{"formula": "AgMgP₂O₇", "sg": "C2", "xc": "DFT-r2SCAN", "single-crystal elastic constant C44 [GPa]": 74.1, "single-crystal elastic constant C55 [GPa]": 66.5, "single-crystal elastic constant C66 [GPa]": 41.8, "single-crystal elastic constant C15 [GPa]": 8.9, "single-crystal elastic constant C25 [GPa]": 32.3, "single-crystal elastic constant C35 [GPa]": 32.9}
{"formula": "BaZnP2O7", "sg": "P-1", "xc": "DFT-r2SCAN", "single-crystal elastic constant C11 [GPa]": 169, "single-crystal elastic constant C12 [GPa]": 37.2, "single-crystal elastic constant C13 [GPa]": 45.7, "single-crystal elastic constant C22 [GPa]": 70.4, "single-crystal elastic constant C23 [GPa]": 29.4, "single-crystal elastic constant C33 [GPa]": 142}
{"formula": "Sr₂Al₃", "sg": "Fdd2", "xc": "DFT-r2SCAN", "single-crystal elastic constant C44 [GPa]": 22.1, "single-crystal elastic constant C55 [GPa]": 19.8, "single-crystal elastic constant C66 [GPa]": 38.7}
{"formula": "SrMg₃Pd₂", "sg": "P6/mmm", "xc": "DFT-r2SCAN", "single-crystal elastic constant C11 [GPa]": 83.1, "single-crystal elastic constant C12 [GPa]": 39.9, "single-crystal elastic constant C13 [GPa]": 45.2, "single-crystal elastic constant C33 [GPa]": 94.2, "single-crystal elastic constant C44 [GPa]": 28.6}
{"formula": "Cu₂ZnGeSe₂S₂", "sg": "Fmm2", "xc": "DFT-r2SCAN", "single-crystal elastic constant C44 [GPa]": 43.7, "single-crystal elastic constant C55 [GPa]": 46.3, "single-crystal elastic constant C66 [GPa]": 20.1}
{"formula": "Li(N2H4)(BH4)", "sg": "Cc", "xc": "r2SCAN+rVV10", "single-crystal elastic constant C46 [GPa]": 1.2}
{"formula": "K₂Pt(CN)₄Br₂", "sg": "P2₁/c", "xc": "DFT-r2SCAN", "single-crystal elastic constant C44 [GPa]": 7.7, "single-crystal elastic constant C55 [GPa]": 11.2, "single-crystal elastic constant C66 [GPa]": 9.2, "single-crystal elastic constant C15 [GPa]": -3.5, "single-crystal elastic constant C25 [GPa]": 1.6, "single-crystal elastic constant C35 [GPa]": 4.8}
{"formula": "SrPd₂In", "sg": "R-3m", "xc": "DFT-r2SCAN", "single-crystal elastic constant C11 [GPa]": 126, "single-crystal elastic constant C12 [GPa]": 59.7, "single-crystal elastic constant C13 [GPa]": 24.1, "single-crystal elastic constant C33 [GPa]": 63.0, "single-crystal elastic constant C44 [GPa]": 16.6, "single-crystal elastic constant C14 [GPa]": 0.5}
{"formula": "C10H8Cl2Cu2N2", "sg": "P21/c", "xc": "r2SCAN+rVV10", "single-crystal elastic constant C11 [GPa]": 29.7, "single-crystal elastic constant C12 [GPa]": 11.0, "single-crystal elastic constant C13 [GPa]": 13.1, "single-crystal elastic constant C22 [GPa]": 49.8, "single-crystal elastic constant C23 [GPa]": 12.8, "single-crystal elastic constant C33 [GPa]": 26.0}
{"formula": "MgSb₂F₁₂", "sg": "C2", "xc": "r2SCAN+rVV10", "single-crystal elastic constant C11 [GPa]": 60.2, "single-crystal elastic constant C12 [GPa]": 12.9, "single-crystal elastic constant C13 [GPa]": 13.3, "single-crystal elastic constant C22 [GPa]": 59.9, "single-crystal elastic constant C23 [GPa]": 11.2, "single-crystal elastic constant C33 [GPa]": 56.1}
{"formula": "C₁₂H₁₂N₁₀NiO₄S₂", "sg": "P-1", "xc": "r2SCAN+rVV10", "single-crystal elastic constant C11 [GPa]": 23.4, "single-crystal elastic constant C12 [GPa]": 12.5, "single-crystal elastic constant C13 [GPa]": 13.7, "single-crystal elastic constant C22 [GPa]": 30.8, "single-crystal elastic constant C23 [GPa]": 15.5, "single-crystal elastic constant C33 [GPa]": 34.6}
{"formula": "ZrIrZn", "sg": "Cmcm", "xc": "DFT-r2SCAN", "single-crystal elastic constant C11 [GPa]": 278, "single-crystal elastic constant C12 [GPa]": 136, "single-crystal elastic constant C13 [GPa]": 137, "single-crystal elastic constant C22 [GPa]": 222, "single-crystal elastic constant C23 [GPa]": 120, "single-crystal elastic constant C33 [GPa]": 273}
{"formula": "CuFe₃(PO₄)₄", "sg": "Pm", "xc": "r2SCAN+U", "single-crystal elastic constant C44 [GPa]": 48.9, "single-crystal elastic constant C55 [GPa]": 41.9, "single-crystal elastic constant C66 [GPa]": 26.1, "single-crystal elastic constant C15 [GPa]": 1.6, "single-crystal elastic constant C25 [GPa]": 0.3, "single-crystal elastic constant C35 [GPa]": 10.1}
{"formula": "LaPtZn₂Al", "sg": "Imm2", "xc": "DFT-r2SCAN", "single-crystal elastic constant C11 [GPa]": 121, "single-crystal elastic constant C12 [GPa]": 65.8, "single-crystal elastic constant C13 [GPa]": 92.1, "single-crystal elastic constant C22 [GPa]": 130, "single-crystal elastic constant C23 [GPa]": 76.0, "single-crystal elastic constant C33 [GPa]": 125}
{"formula": "Bi₄Sb₃Te", "sg": "Pm", "xc": "r2SCAN+rVV10", "single-crystal elastic constant C44 [GPa]": 25.8, "single-crystal elastic constant C55 [GPa]": 28.8, "single-crystal elastic constant C66 [GPa]": 15.6, "single-crystal elastic constant C15 [GPa]": -17.7, "single-crystal elastic constant C25 [GPa]": 21.0, "single-crystal elastic constant C35 [GPa]": -0.4}
{"formula": "AgRhGeS₄", "sg": "Imma", "xc": "DFT-r2SCAN", "single-crystal elastic constant C11 [GPa]": 147, "single-crystal elastic constant C12 [GPa]": 60.2, "single-crystal elastic constant C13 [GPa]": 75.6, "single-crystal elastic constant C22 [GPa]": 159, "single-crystal elastic constant C23 [GPa]": 77.9, "single-crystal elastic constant C33 [GPa]": 130}